Simulation summary

tetragonal YAl2Ge (#123) / DFT-r2SCAN / V_zz(Ge): 14.1 ×10²¹ V/m² / Ge-site field-gradient asymmetry parameter: 0.00 / Ge quadrupolar coupling magnitude: 66.7 MHz / max. NQR freq. (Ge): 11.1 MHz
Sn6PTe3S2 (C2/m) / r²SCAN+rVV10 / V_zz(P): -1.93 ×10²¹ V/m² / P-site field-gradient asymmetry parameter: 0.23 / V_zz(S): -2.60 ×10²¹ V/m² / S-site field-gradient asymmetry parameter: 0.21 / S quadrupolar coupling magnitude: 4.36 MHz / max. NQR freq. (S): 2.20 MHz